Computed values

* TmCoGe (space group Pnma, no. 62): r2SCAN second-order elastic constant C44 89.6 GPa, second-order elastic constant C55 76.9 GPa, second-order elastic constant C66 75.6 GPa
* K2LiAlP2 (space group Ibam, no. 72), Li antisite on the K site (Li_K): HSE06 transition level ε(0/−) measured from the VBM 2.49 eV, transition level ε(0/−) measured down from the CBM 0.15 eV